Simulation summary

DFT-PBEsol predicts that Rb2VCl3F (No. 71) (uniaxial strain ε = +1.6% along [001]) (remark: not the ground state) has a lowest q = 0 optical phonon frequency ν_opt (minus sign if imaginary) of 46.16 1/cm.

DFT-PBEsol predicts that Al2O3 (alumina) (No. 36) has a lowest q = 0 optical phonon frequency ν_opt (minus sign if imaginary) of 152.7 1/cm, a mean phonon thermal conductivity κph at a temperature of 300 K of 25.68 W/(m K) and a κl,avg (300 K, no isotope scattering) of 25.72 W/(m K). Experiment gives Al2O3 (sapphire (α), R-3c) a thermal conductivity of 30 W/(m K) (300 K).

GAM predicts that In3AlP3Bi (Cm) has a lowest q = 0 optical phonon frequency ν_opt (minus sign if imaginary) of 29.82 1/cm.

DFT-r2SCAN predicts that Cu2HgSnSe3Te (No. 8) (biaxially strained by -1% in the (010) plane) has a lowest q = 0 optical phonon frequency ν_opt (minus sign if imaginary) of 32.60 1/cm.

PET-OMat-S (machine-learned potential) predicts that SrPdH2 (R-3m) has a lowest q = 0 optical phonon frequency ν_opt (minus sign if imaginary) of 90.33 1/cm.

DFT-HSE06 gives MgYSn2 intermetallic (No. 123) (+2.25% [001]/[110] shear strain) a lowest q = 0 optical phonon frequency ν_opt (minus sign if imaginary) of 84.72 1/cm.

DFT-r2SCAN predicts that thallium copper sulfide (TlCu3S2) (No. 164) (remark: doubtful: two programs disagree under PBEsol) has a lowest q = 0 optical phonon frequency ν_opt (minus sign if imaginary) of 42.79 1/cm.

DFT-PBEsol predicts that CdNbPt2 intermetallic (No. 123) has a lowest q = 0 optical phonon frequency ν_opt (minus sign if imaginary) of 86.89 1/cm.

DFT (LDA) predicts that half-Heusler ZrCoAs has a lowest q = 0 optical phonon frequency ν_opt (minus sign if imaginary) of 229.5 1/cm.

DFT-PBEsol gives Ag2CdSiSe3Te (No. 8) (biaxially strained by -3% in the (100) plane) a lowest q = 0 optical phonon frequency ν_opt (minus sign if imaginary) of 11.83 1/cm.

DFT-r2SCAN predicts that Ga2Te5 (I4/m) (+2.25% uniaxial strain along [100]) has a lowest q = 0 optical phonon frequency ν_opt (minus sign if imaginary) of 64.96 1/cm.

DFT-r2SCAN predicts that silver vanadium telluride (Ag3VTe4) (No. 215) ((110) plane strained biaxially by +2%, remaining dimensions unchanged) has a lowest q = 0 optical phonon frequency ν_opt (minus sign if imaginary) of 35.42 1/cm.

DFT-r2SCAN predicts that SrAu2Al3 intermetallic (No. 191) has a lowest q = 0 optical phonon frequency ν_opt (minus sign if imaginary) of 83.10 1/cm.

DFT-r2SCAN predicts that MoNiAl2 (Fm-3m) (+1% biaxial strain in the (001) plane) has a lowest q = 0 optical phonon frequency ν_opt (minus sign if imaginary) of 183.3 1/cm.

DFT-r2SCAN gives Ba2CuO3 (Immm) (+0.5% uniaxial strain along [001]) a lowest q = 0 optical phonon frequency ν_opt (minus sign if imaginary) of 89.01 1/cm.

MACE-MPA-0 (machine-learned potential) predicts that TiMoGe2Si2 (No. 5) has a lowest q = 0 optical phonon frequency ν_opt (minus sign if imaginary) of 114.8 1/cm.